Calculations on Rb3NaMo2O8 (space group P-3m1) with HSE06 yield a conventional cell volume (14 atoms) of 265.3 Å³.

With r2SCAN+U+rVV10, we obtain for FeTl₃Na₃Br₈ (space group C2/m) a cell volume (Z = 2) of 939.3 Å³.

Calculations on ScNi4Au (space group F-43m) with r2SCAN yield a volume of the conventional unit cell (Z = 4) of 308.9 Å³ and a volume per atom of 12.87 Å³.

With PBEsol, we obtain for Al₃GaInO₈ (space group Cm) a conventional cell volume of 269.7 Å³, a number of formula units Z of 2 and a volume per atom of 10.37 Å³.

With PET-MAD-S 1.6 (machine-learned potential), we obtain for B2 cesium bromide a cell volume of 80.87 Å³ and a number of formula units Z of 1.

Calculations on CaGa₂O₇B₂ (space group R32) with HSE06 yield a volume of the unit cell (hexagonal axes) of 497.2 Å³, a number of atoms in the cell of 36 and a volume per atom of 13.81 Å³.

Calculations on BaMo3S3 (space group P63/m) with r2SCAN yield a unit-cell volume (14 atoms) of 290.1 Å³.

Calculations on AlWZrC (space group P3̄m1) with LDA yield a cell volume (Z = 2) of 117.3 Å³.

Calculations on Al₃GaP₃Sb (space group Amm2) with PBEsol yield a volume of the conventional unit cell (16 atoms) of 357.1 Å³.

Calculations on Re25Ga4 (space group I-43m) with r2SCAN yield a cell volume V (Z = 2) of 870.6 Å³.

Calculations on Os₂N (space group P6₃/mmc) with TM yield a volume of the conventional unit cell of 67.57 Å³ and a number of atoms in the cell of 6.

With LDA, we obtain for HfTiN2 (space group C2/m) a volume of the conventional unit cell of 163.7 Å³, a number of atoms in the cell of 16 and a volume per atom of 10.23 Å³.